DFT results

compound & symmetry & method & result \\
\hline
BaAl2Si2 & I4/mmm & r2SCAN & Ba 5d partial density of states at the Fermi level per eV per Ba atom 0.14; Al 3p partial density of states at the Fermi level per eV per Al atom 0.047; Si 3p partial density of states at the Fermi level per eV per Si atom 0.26 \\
Sc3Ru3Ge2B & P-62m & r2SCAN & Sc 3d partial density of states at the Fermi level per eV per Sc atom 0.24; Ru 4d partial density of states at the Fermi level per eV per Ru atom 0.36; Ge 4s partial density of states at the Fermi level per eV per Ge atom 0.007; Ge 4p partial density of states at the Fermi level per eV per Ge atom 0.30; B 2p partial density of states at the Fermi level per eV per B atom 0.057 \\
CuMnTe4 & P2_1/c & r2SCAN+rVV10 & Cu 3d partial density of states at the Fermi level per eV per Cu atom 0.28; Mn 3d partial density of states at the Fermi level per eV per Mn atom 0.18; Te 5s partial density of states at the Fermi level per eV per Te atom 0.007; Te 5p partial density of states at the Fermi level per eV per Te atom 0.36 \\
Nd2Re3B6 & C2/c & r2SCAN & Nd 5d partial density of states at the Fermi level per eV per Nd atom 0.35; Re 5d partial density of states at the Fermi level per eV per Re atom 0.87; B 2p partial density of states at the Fermi level per eV per B atom 0.12 \\
Ca4Mg3Cu2 & C2/m & r2SCAN & Ca 3d partial density of states at the Fermi level per eV per Ca atom 0.69; Cu 3d partial density of states at the Fermi level per eV per Cu atom 0.061 \\
PtSbS & Pca2_1 & r2SCAN & Pt 5d partial density of states at the Fermi level per eV per Pt atom 0.25; Sb 5s partial density of states at the Fermi level per eV per Sb atom 0.066; Sb 5p partial density of states at the Fermi level per eV per Sb atom 0.17; S 3p partial density of states at the Fermi level per eV per S atom 0.13 \\
Ba6MgAu2 & Immm & r2SCAN & Ba 5d partial density of states at the Fermi level per eV per Ba atom 0.80; Au 5d partial density of states at the Fermi level per eV per Au atom 0.029 \\
UPuFeIr & F-43m & r2SCAN & U 6d partial density of states at the Fermi level per eV per U atom 0.26; U 5f partial density of states at the Fermi level per eV per U atom 0.83; Pu 6d partial density of states at the Fermi level per eV per Pu atom 0.30; Pu 5f partial density of states at the Fermi level per eV per Pu atom 1.14; Fe 3d partial density of states at the Fermi level per eV per Fe atom 0.35; Ir 5d partial density of states at the Fermi level per eV per Ir atom 0.33 \\